First-principles data

DFT (r2SCAN) run on Ti2RhPt6 (space group C2/m, monoclinic) finished: states at Fermi level with spin-orbit coupling = 0.71 per eV per atom, cohesive energy with spin-orbit coupling = 5.79 eV/atom
DFT (r2SCAN) run on Ba2Au4Ga3Bi (space group P-4m2, tetragonal) finished: states at Fermi level with spin-orbit coupling = 0.48 per eV per atom
DFT (r2SCAN) run on Pt2GaSi (space group P21/m, monoclinic) finished: states at Fermi level with spin-orbit coupling = 0.23 per eV per atom
DFT (r2SCAN) run on Ir2GeSb (space group Pmc21, orthorhombic) finished: states at Fermi level with spin-orbit coupling = 0.16 per eV per atom
DFT (r2SCAN) run on Y2Au12Si7 (space group P-3, trigonal) finished: states at Fermi level with spin-orbit coupling = 0.29 per eV per atom
DFT (r2SCAN) run on Nb12RuAu3 (space group Pmmm) finished: states at Fermi level with spin-orbit coupling = 1.11 per eV per atom
DFT (r2SCAN) run on WFe4Al5 (space group P4/mmm, tetragonal) finished: states at Fermi level with spin-orbit coupling = 0.36 per eV per atom, cohesive energy with spin-orbit coupling = 4.57 eV/atom
DFT (r2SCAN) run on HfGe (space group P63/mmc) finished: states at Fermi level with spin-orbit coupling = 0.09 per eV per atom
DFT (r2SCAN) run on Mg2Ir2B (space group Immm) finished: states at Fermi level with spin-orbit coupling = 0.23 per eV per atom, cohesive energy with spin-orbit coupling = 5.03 eV/atom
DFT (r2SCAN) run on UNiGe (space group Pnma, orthorhombic) finished: states at Fermi level with spin-orbit coupling = 0.72 per eV per atom
r2SCAN+rVV10 run on Y3Ag3SnSe8 (space group R-3m, rhombohedral) finished: states at Fermi level with spin-orbit coupling = 0.05 per eV per atom
r2SCAN+rVV10 run on CuSbSe2 (copper antimony diselenide) (space group R3m, rhombohedral) finished: states at Fermi level with spin-orbit coupling = 0.26 per eV per atom
DFT (r2SCAN) run on VRh2Pt (space group P4/mmm, tetragonal) finished: states at Fermi level with spin-orbit coupling = 0.83 per eV per atom, cohesive energy with spin-orbit coupling = 5.54 eV/atom
DFT (r2SCAN) run on Hf6WSb2 (space group P-62m, hexagonal) finished: states at Fermi level with spin-orbit coupling = 0.62 per eV per atom
DFT (r2SCAN) run on LaCo4Sn6 (space group I-42m) finished: states at Fermi level with spin-orbit coupling = 0.47 per eV per atom
DFT (r2SCAN) run on VFe4Pt5 (space group P4/mmm) finished: states at Fermi level with spin-orbit coupling = 0.62 per eV per atom, cohesive energy with spin-orbit coupling = 5.26 eV/atom
r2SCAN+rVV10 run on PtTiSe4 (space group P2/m, monoclinic) finished: states at Fermi level with spin-orbit coupling = 0.04 per eV per atom
DFT (r2SCAN) run on LaRhIrGa2 (space group I-4m2, tetragonal) finished: states at Fermi level with spin-orbit coupling = 0.41 per eV per atom
r2SCAN+rVV10 run on CuAuIn2Te4 (space group I-4, tetragonal) finished: states at Fermi level with spin-orbit coupling = 0.007 per eV per atom
r2SCAN+rVV10 run on Sr2PtZn (space group R3m, rhombohedral) finished: states at Fermi level with spin-orbit coupling = 0.53 per eV per atom
DFT (r2SCAN) run on Hf3ZrBi2P2 (space group P3m1, trigonal) finished: states at Fermi level with spin-orbit coupling = 0.23 per eV per atom
r2SCAN+rVV10 run on Ag3ThBr2Cl6 (space group C2/m, monoclinic) finished: states at Fermi level with spin-orbit coupling = 0.55 per eV per atom
DFT (r2SCAN) run on SrAuAs2 (space group Cmcm, orthorhombic) finished: states at Fermi level with spin-orbit coupling = 0.40 per eV per atom
DFT (r2SCAN) run on AgAuGa2O4 (space group P-6m2, hexagonal) finished: states at Fermi level with spin-orbit coupling = 0.016 per eV per atom
DFT (r2SCAN) run on ordered Zr1.5Ti1.5Au (space group Pmm2, orthorhombic) finished: states at Fermi level with spin-orbit coupling = 0.88 per eV per atom
r2SCAN+rVV10 run on Y3TiBi5 (space group P63/mcm, hexagonal) finished: states at Fermi level with spin-orbit coupling = 0.36 per eV per atom
DFT (r2SCAN) run on Hf3AlCN (space group P-3m1, trigonal) finished: states at Fermi level with spin-orbit coupling = 0.34 per eV per atom, cohesive energy with spin-orbit coupling = 6.82 eV/atom
DFT (r2SCAN) run on Ta3W2Fe (space group P4/mmm, tetragonal) finished: states at Fermi level with spin-orbit coupling = 0.51 per eV per atom, cohesive energy with spin-orbit coupling = 7.12 eV/atom
DFT (r2SCAN) run on YAu2Ge2 (space group I4/mmm, tetragonal) finished: states at Fermi level with spin-orbit coupling = 0.24 per eV per atom
DFT (r2SCAN) run on MgAg3Au4 (space group I4/mmm) finished: states at Fermi level with spin-orbit coupling = 0.29 per eV per atom
DFT (r2SCAN) run on AgAu6Ga (space group P4/mmm, tetragonal) finished: states at Fermi level with spin-orbit coupling = 0.34 per eV per atom
DFT (r2SCAN) run on YScAuZn (space group F-43m, cubic) finished: states at Fermi level with spin-orbit coupling = 0.65 per eV per atom